DFT results

Within r²SCAN and r²SCAN+rVV10, α-GeSe (Pnma) is found to have a frequency of the highest polar LO mode of 231 cm-1.
RbAuSe (Cmcm) was studied in r²SCAN and r²SCAN+rVV10, where its frequency of the highest polar LO mode equals 243 cm-1.
Within r²SCAN and HSE06, Y3RuO6 (R-3) is found to have a frequency of the highest polar LO mode of 662 cm-1.
La2SF4 (P4_2/mnm) was studied in DFT (r2SCAN), where its frequency of the highest polar LO mode equals 403 cm-1.